- Hf2ZrSnO8 in P1: r²SCAN unit cell volume (12 atoms) 140.0 Å³, volume per atom 11.67 Å³
- RbCr(C2O4)2·2H2O in C2/m: r²SCAN unit cell volume (Z = 2) 489.6 Å³
- AgAuS2 in C2/m: SevenNet-0 (machine-learned potential) unit cell volume 180.1 Å³, number of formula units Z 2
- Zr3Zn4Si2 in P-62m: GGA-PBEsol unit cell volume 144.8 Å³, number of formula units Z 1, volume per atom 16.09 Å³
- SnGe2SeTeS in Cm: MACE-MPA-0 (machine-learned potential) unit cell volume 626.5 Å³, number of formula units Z 4
- LiPt2Bi3 in P-4m2: GGA-PBE unit cell volume 149.1 Å³, number of formula units Z 1
- BaMgPF in P4/nmm: r²SCAN unit cell volume (Z = 2) 177.6 Å³
- Cu3TaO4 in C2/c: r²SCAN unit cell volume (32 atoms) 411.8 Å³, volume per atom 12.87 Å³